DFT results

DFT (r2SCAN) gives NdMo2O7 (#136) a cell volume V (40 atoms) of 513.6 Å³.